Computed values

With r2SCAN+D4, we obtain for Na$_2$ZnGe$_2$Se$_6$ (I4/mcm) a ΔE$_f$ of -0.73 eV/atom.
With mBEEF, we obtain for TaSn3S2Se6 (P3m1) (remark: doubtful: it includes the strain energy of another functional's geometry) a ΔE$_f$ of -0.40 eV/atom.
With SCAN, we obtain for CsNaHgTe$_2$ (I$\bar{4}$m2) (remark: doubtful: it includes the strain energy of another functional's geometry) a ΔE$_f$ of -0.84 eV/atom.
Calculations on defect chalcopyrite ZnGa$_2$S$_4$ with optB86b-vdW yield a ΔE$_f$ of -0.78 eV/atom.
With DFT-HSE06, we obtain for Ga$_2$InSb$_2$ (P$\bar{3}$m1) a ΔE$_f$ of -0.01 eV/atom.
Calculations on Ni$_2$Cu$_4$SnBi$_7$ (Pm) with AM05 (remark: doubtful: it includes the strain energy of another functional's geometry) yield a ΔE$_f$ of 0.19 eV/atom.
Calculations on Ta$_3$TeBr$_4$Cl$_3$ (P3m1) with r2SCAN+rVV10 yield a ΔE$_f$ of -1.18 eV/atom.
With DFT-r2SCAN, we obtain for Mn3IrCu4 (R-3m) a ΔE$_f$ of -0.08 eV/atom.
With r2SCAN+rVV10, we obtain for SbTe (P$\bar{3}$m1) a ΔE$_f$ of -0.11 eV/atom.
With r2SCAN+SOC, we obtain for SrMgPd$_2$Zn (I$\bar{4}$m2) a ΔE$_f$ of -0.57 eV/atom.
With r2SCAN+rVV10, we obtain for Cs$_2$LiTiSb$_2$ (Ibam) a ΔE$_f$ of -0.69 eV/atom.
Calculations on BSb (F-43m) with PBE0 yield a ΔE$_f$ of 0.29 eV/atom.
Calculations on Pu2NCl3 (Iba2) with r2SCAN+U yield a ΔE$_f$ of -2.22 eV/atom.
With r2SCAN+rVV10, we obtain for In$_3$GaSb$_4$ (P$\bar{4}$3m) a ΔE$_f$ of -0.19 eV/atom.
Calculations on Co$_2$PtCu (Pmmm) with DFT (LDA) yield a ΔE$_f$ of 0.06 eV/atom.
Calculations on half-Heusler ZrNiSn with r2SCAN+rVV10 yield a ΔE$_f$ of -0.77 eV/atom.